crystal & space group & functional & result \\
\hline
SrCrF6 & R-3m & MACE-MPA-0 (machine-learned potential) & unit cell volume (hexagonal axes) 327.7 Å³; number of formula units Z 3; volume per atom 13.65 Å³ \\
barium dimolybdate & P4/mmm & r²SCAN & unit cell volume 145.0 Å³; number of atoms in the cell 10 \\
tetragonal lead titanate & - & r²SCAN & unit cell volume (Z = 1) 66.20 Å³ \\
CsCl-type VRu & - & PBEsol & unit cell volume (Z = 1) 26.19 Å³; volume per atom 13.09 Å³ \\
Ba$_6$GaN$_5$ & P6$_3$/mcm & r2SCAN+D3(BJ) & unit cell volume (Z = 2) 588.0 Å³; volume per atom 24.50 Å³ \\
ErFe2Ge2 & I4/mmm & r²SCAN & unit cell volume (10 atoms) 164.0 Å³ \\
TlZnAsO$_4$ & P2$_1$ & r²SCAN & unit cell volume (Z = 4) 450.8 Å³; volume per atom 16.10 Å³ \\
CuBiZrS$_4$ & Imma & PBEsol & unit cell volume (Z = 4) 603.7 Å³ \\
cubic perovskite CsYbF$_3$ & - & r²SCAN & unit cell volume 96.75 Å³; number of atoms in the cell 5 \\
AuCu$_4$Ag$_2$In$_2$ & C2/m & PBEsol & unit cell volume (Z = 2) 275.5 Å³ \\
C36 NbCo$_2$ & - & PBEsol & unit cell volume 294.2 Å³; number of formula units Z 8 \\
GaSc$_3$N$_3$As & P3m1 & PBEsol & unit cell volume (Z = 1) 126.7 Å³; volume per atom 15.83 Å³ \\
niobium pentoxide & Pbam & PBE & unit cell volume 248.6 Å³; number of formula units Z 2 \\
Ta$_4$O$_5$S$_5$ & P$\bar{1}$ & PBE & unit cell volume (Z = 1) 334.5 Å³ \\
NpPd$_7$ & Fm$\bar{3}$m & r²SCAN & unit cell volume (32 atoms) 516.2 Å³ \\
SrAg$_2$PbCl$_6$ & R$\bar{3}$ & PET-OMat-S (machine-learned potential) & unit cell volume (hexagonal axes) 908.3 Å³; number of atoms in the cell 30 \\